r2SCAN+rVV10 predicts that I4/mcm Mo5Si3(110) on P41212 TeO2(110) has a shortest distance across of 1.71 Å and an interface dipole of 0.962 eV.
r2SCAN+rVV10 gives R3c BiFeO3(11-20) on Cmce BaB2Se6(001) a shortest distance across of 2.55 Å.
r2SCAN+rVV10 gives Pm-3m TbHg(111) on P63/mmc LiNbO2(0001) a shortest distance across of 2.41 Å.
r2SCAN+rVV10 predicts that ZrN(100) on a NbAs(001) substrate has a shortest distance across of 2.29 Å.
r2SCAN+rVV10 predicts that HfC(100) on a SnS(100) substrate has a shortest distance across of 2.41 Å and an interface dipole of 0.0355 eV.
r2SCAN+rVV10 gives I4/mcm Nb5Si3(110) on Pm-3m CsPbCl3(110) a shortest distance across of 2.36 Å and an interface dipole of -1.32 eV.
r2SCAN+rVV10 predicts that Fm-3m Ag(111) on P41212 TeO2(101) has a shortest distance across of 2.45 Å and an interface dipole of 0.29 eV.
r2SCAN+rVV10 predicts that P-6m2 NbN(10-10) on P-6m2 TaN(10-10), fit 3 has a shortest distance across of 2.21 Å.
r2SCAN+rVV10 gives TiGe<sub>2</sub>(111) on a CaO(100) substrate a shortest distance across of 2.03 Å and an interface dipole of 1.78 eV.
r2SCAN+rVV10 gives Ta<sub>2</sub>C(10-10) on an AlGaN<sub>2</sub>(010) [wurtzite (10-10)] substrate a shortest distance across of 1.96 Å and an interface dipole of 0.204 eV.
r2SCAN+rVV10 predicts that Pm-3m TbHg(111) on Fd-3m C(111) has a shortest distance across of 2.26 Å.
r2SCAN+rVV10 gives YB<sub>2</sub>(11-20) on a La<sub>2</sub>Si<sub>2</sub>O<sub>7</sub>(011) substrate a shortest distance across of 2.20 Å and an interface dipole of 1.75 eV.